Simulation summary

At the DFT (PBEsol) level, SrClBr (R3̄m) shows a volume of 30.0 Å³/atom.

At the r2SCAN+U level, Mg2NiTa2O8 (C2/c) shows a volume of 10.9 Å³/atom.